DFT results

Crystal & Symmetry & Functional & Result \\
\hline
Cs2UOBr5 & I4mm & r²SCAN+U & closest U–O contact distance 1.80 Å; closest U–Br contact distance 2.74 Å; closest Cs–Br contact distance 3.87 Å \\
MgCrF4 & C2/c & r²SCAN+U & closest Mg–F contact distance 1.93 Å; closest Cr–F contact distance 1.98 Å \\
Sr$_2$Ni$_2$In$_3$ & C2/m & r²SCAN & closest Ni–In contact distance 2.62 Å; closest Sr–Ni contact distance 3.04 Å \\
RbCl$_5$ & Cm & r²SCAN+rVV10 & distance between nearest chlorine atoms 2.04 Å; closest Rb–Cl contact distance 3.24 Å \\
AcCrMoO$_6$ & P312 & r²SCAN+U & closest Mo–O contact distance 1.92 Å; closest Cr–O contact distance 1.98 Å; closest Ac–O contact distance 2.53 Å \\
Li$_2$PbCdF$_8$ & Cmmm & r²SCAN & closest Li–F contact distance 1.92 Å; closest Pb–F contact distance 2.03 Å; closest Cd–F contact distance 2.12 Å \\
IrCuIn$_4$ & I4/mcm & r²SCAN & closest Ir–Cu contact distance 2.76 Å; closest Ir–In contact distance 2.78 Å \\
Sr$_4$Mg$_3$Zn$_2$ & C2/m & r²SCAN & closest Mg–Zn contact distance 2.85 Å; closest Sr–Zn contact distance 3.38 Å \\
Na$_2$CaUO$_4$ & P2/m & r²SCAN+U & closest U–O contact distance 2.18 Å; closest Ca–O contact distance 2.36 Å; closest Na–O contact distance 2.43 Å \\
zinc blödite (Na$_2$Zn(SO$_4$)$_2$·4H$_2$O) & - & r²SCAN & closest H–O contact distance 0.98 Å; closest S–O contact distance 1.47 Å; closest Zn–O contact distance 2.06 Å; closest Na–O contact distance 2.35 Å \\
Au4In3 & I4/mmm & r²SCAN & closest Au–In contact distance 2.68 Å \\
RaCuSF & P4/nmm & r²SCAN & closest Cu–S contact distance 2.44 Å; closest Ra–F contact distance 2.69 Å \\
CoPd12Zn3 & P4/mmm & r²SCAN & closest Co–Pd contact distance 2.72 Å; distance between nearest palladium atoms 2.72 Å; closest Pd–Zn contact distance 2.72 Å \\
Ta$_4$Ru$_5$Ge & P4/mmm & r²SCAN & closest Ru–Ge contact distance 2.61 Å; closest Ta–Ru contact distance 2.68 Å \\
La$_2$IrPt$_3$As$_4$ & P$\bar{4}$m2 & r²SCAN & closest Pt–As contact distance 2.49 Å; closest Ir–As contact distance 2.57 Å; closest La–Ir contact distance 3.31 Å \\
RbLiCl2 & Cmcm & r²SCAN+rVV10 & closest Li–Cl contact distance 2.32 Å; closest Rb–Cl contact distance 3.28 Å \\
C$_{18}$H$_{20}$ & P2$_1$/c & r²SCAN+rVV10 & closest C–H contact distance 1.08 Å; distance between nearest carbon atoms 1.39 Å \\
ScMg2In & P4/mmm & r²SCAN & distance between nearest magnesium atoms 3.09 Å; closest Sc–In contact distance 3.09 Å \\
Ba$_2$Zn$_4$Sn$_3$Bi & P$\bar{4}$m2 & r²SCAN & closest Zn–Sn contact distance 2.65 Å; closest Zn–Bi contact distance 2.87 Å; closest Ba–Zn contact distance 3.60 Å \\
SBN50 & P4/mmm & r²SCAN & closest Nb–O contact distance 1.97 Å; closest Sr–O contact distance 2.77 Å; closest Ba–O contact distance 2.81 Å \\
Cs$_2$TaI$_2$Cl$_4$ & I4/mmm & r²SCAN+rVV10 & closest Ta–Cl contact distance 2.41 Å; closest Ta–I contact distance 2.81 Å; closest Cs–Cl contact distance 3.77 Å \\
Tb3OsO7 & Cmcm & r²SCAN & closest Os–O contact distance 1.93 Å; closest Tb–O contact distance 2.22 Å \\
GaSn$_2$Bi & R3m & r²SCAN+rVV10 & closest Ga–Sn contact distance 2.83 Å; closest Sn–Bi contact distance 3.16 Å \\
Pd$_2$Pt$_6$In & P4$_2$/mnm & r²SCAN & closest Pd–In contact distance 2.77 Å; distance between nearest platinum atoms 2.78 Å \\
Ba3Pt2Zn3 & Cmcm & r²SCAN & closest Pt–Zn contact distance 2.59 Å; closest Ba–Zn contact distance 3.27 Å; closest Ba–Pt contact distance 3.32 Å \\
BaPtUO$_6$ & P$\bar{3}$1c & r²SCAN & closest Pt–O contact distance 2.03 Å; closest U–O contact distance 2.10 Å; closest Ba–O contact distance 2.68 Å \\
YScP2 & P4/mmm & r²SCAN & closest Sc–P contact distance 2.76 Å; closest Y–P contact distance 2.76 Å \\
Ag$_2$CuTeS$_4$ & I$\bar{4}$ & r²SCAN & closest Cu–S contact distance 2.27 Å; closest Te–S contact distance 2.52 Å; closest Ag–S contact distance 2.53 Å \\
silver hexafluorotitanate & P4$_2$/mnm & r²SCAN & closest Ti–F contact distance 1.87 Å; closest Ag–F contact distance 2.38 Å \\
BaRu$_3$O$_9$ & P2$_1$/m & r²SCAN & closest Ru–O contact distance 1.86 Å; closest Ba–O contact distance 2.58 Å \\
Ti$_4$AlCO$_2$ & P6$_3$/mmc & r²SCAN & closest Ti–C contact distance 2.08 Å; closest Ti–O contact distance 2.16 Å; closest Ti–Al contact distance 2.77 Å \\
MnAlCrO$_4$ spinel & Imma & r²SCAN+U & closest Al–O contact distance 1.91 Å; closest Cr–O contact distance 2.00 Å; closest Mn–O contact distance 2.02 Å \\